tungsten bronze-type Ta$_{5}$CeK$_{2}$O$_{15}$ was studied in r2SCAN+U, where its depth of the opposite-spin VBM below the overall VBM equals 1.85 eV and its absolute difference between majority- and minority-spin CBM energies equals 0.01 eV.